Computed values

When Ti7MoN8 (Fm-3m) is calculated with r²SCAN, the unit cell volume (Z = 4) is 610.6 Å³.

We ran r²SCAN+U on PrEuTiO4 (Pca21, No. 29) and found that its conventional cell volume (Z = 4) is 404.6 Å³.

We ran BEEF-vdW on Ca6S5Se (C2/m, No. 12) and found that its conventional cell volume (24 atoms) is 582.6 Å³.

We ran PET-OMat-S (machine-learned potential) on Mn8B3C (P422, No. 89) and found that its conventional cell volume (Z = 1) is 105.1 Å³.

We ran GGA-PBE on HfSi7C8 (P3m1, No. 156) and found that its volume of the unit cell is 178.4 Å³, its number of atoms in the cell is 16 and its volume per atom is 11.15 Å³.

We ran MACE-MPA-0+D3(BJ) (machine-learned potential) on La2Ag2Hf3O10 (I4/mmm) and found that its conventional cell volume (Z = 2) is 486.1 Å³.

When TcN (technetium mononitride) (P63/mmc, No. 194) is calculated with GGA-PBEsol, the unit cell volume (Z = 2) is 37.47 Å³.

We ran r²SCAN on Mg4CdSnS6 (P2/m, No. 10) and found that its volume of the unit cell is 231.3 Å³ and its number of atoms in the cell is 12.

We ran PET-OMAD-S (machine-learned potential) on TiNbC (P3m1, No. 156) and found that its cell volume V (3 atoms) is 39.95 Å³ and its volume per atom is 13.32 Å³.

We ran GGA-PBEsol on InAl5Sb6 (R3, No. 146) and found that its unit cell volume (hexagonal axes) is 1084 Å³ and its number of atoms in the cell is 36.

We ran r²SCAN+U on MnTiGeO5 (Pnnm) and found that its unit-cell volume (Z = 4) is 431.4 Å³.

We ran Stillinger-Weber (force field) on Cd3ZnS2Se2 (Pm, No. 6) and found that its conventional cell volume is 199.2 Å³ and its number of formula units Z is 1.